Simulation summary

[r²SCAN+rVV10] amorphous Te-Se-Sb (36 at.% Se and 17 at.% Sb, balance Te) (remark: a learned potential made the glass): harmonic heat capacity (500 K) = 0.226 J/(g K), harmonic heat capacity (600 K) = 0.227 J/(g K)
[r²SCAN+rVV10] amorphous SiC0.887 (2.259 g/cc) (remark: a learned potential made the glass): harmonic heat capacity (500 K) = 1.01 J/(g K), harmonic heat capacity (600 K) = 1.06 J/(g K)
[r²SCAN+rVV10] amorphous Ge6Te77S17 (remark: a learned potential made the glass; the alloy has partly unmixed): harmonic heat capacity (500 K) = 0.227 J/(g K), harmonic heat capacity (600 K) = 0.228 J/(g K)
[r²SCAN+rVV10] amorphous S-Te-Ge (35 at.% Te and 15 at.% Ge, balance S) (remark: a learned potential made the glass): harmonic heat capacity (100 K) = 0.218 J/(g K), harmonic heat capacity (150 K) = 0.265 J/(g K), harmonic heat capacity (200 K) = 0.293 J/(g K), harmonic heat capacity (250 K) = 0.309 J/(g K), harmonic heat capacity (300 K) = 0.320 J/(g K), harmonic heat capacity (400 K) = 0.331 J/(g K)